Computed values

Task: estimate the r2SCAN result for hexagonal Co$_2$Ga$_3$Y (P6/mmm, no. 191).
Answer: net magnetization 0.0 μ_B/atom